Simulation summary

| compound | space group | method | result | experiment |
|---|---|---|---|---|
| Sr$_{2}$GaTaO$_{6}$ (strontium gallium tantalate) | I4/m, #87 | DFT-PBEsol | net magnetization 0.0 μB/atom | - |
| CsGdZnTe3 | Cmcm | DFT (r2SCAN) | volumetric mass density 5.46 g/cc; formation energy ΔE$_{cp}$ relative to the most competing phases -21 meV/atom; atomisation energy per atom 3.47 eV per atom | density 5.679 g/cm³ (orthorhombic, 153 K, calculated from X-ray cell) |